According to r2SCAN+rVV10, KAcSiSe4 (space group P21) has a cell volume (Z = 2) of 414.7 Å³.
According to MACE-MPA-0 (machine-learned potential), MoK$_{3}$I$_{6}$ (space group Fm-3m) has a unit cell volume (40 atoms) of 1849 Å³ and a volume per atom of 46.22 Å³.
At the SevenNet-0 (machine-learned potential) level, Ba$_{2}$PTaO$_{6}$ (space group P4/mmm) (remark: doubtful: it relaxed to a cell whose proportions differ from the given one's by over 8%) shows a unit cell volume (Z = 1) of 146.8 Å³.
According to MS-PBEl, A15 RhNb$_{3}$ has a unit-cell volume of 135.4 Å³, a number of formula units Z of 2 and a volume per atom of 16.93 Å³.